At the r2SCAN with HSE06 band edges level, antisite Ti on the Ge sublattice in TiGeO₄ in Cmmm shows a (1+/0) charge transition level above the VBM of 0.08 eV and a (1+/0) charge transition level below the CBM of 2.81 eV.

According to r²SCAN, Ca₃Ag₉Ga₂ in Immm has a computed band-gap energy of 0.0 eV.

At the HSE level, B on Si's site next to Cl on C's site in 4H-SiC in P63mc shows a pair binding energy for (B_{Si}-Cl_{C})²⁺ formed from B_{Si}¹⁻ + Cl_{C}³⁺ (energy released on pairing) of 2.99 eV, a pair binding energy for (B_{Si}-Cl_{C})¹⁺ formed from B_{Si}¹⁻ + Cl_{C}²⁺ (energy released on pairing) of 2.56 eV, a pair binding energy for (B_{Si}-Cl_{C})⁰ formed from B_{Si}¹⁻ + Cl_{C}¹⁺ (energy released on pairing) of 2.18 eV and a pair binding energy for (B_{Si}-Cl_{C})¹⁻ formed from B_{Si}¹⁻ + Cl_{C}⁰ (energy released on pairing) of 1.64 eV.

According to r²SCAN, LiCoGe in P4/nmm has a L* (CIELAB colour) of 77, an a* (CIELAB colour) of 1, a CIE b* of 10 and a C*ab of 10.